Calculated properties

crystal, symmetry, method, colour parameter L*, colour parameter a*, b*, chroma in the CIE L*a*b* colour space
Pd₃MgAs, "C2/m, #12", r2SCAN, 81, 1, 3, 3
Pt₉TiY₂, "P4/mmm, #123", r2SCAN, 82, 0.00, -3, 3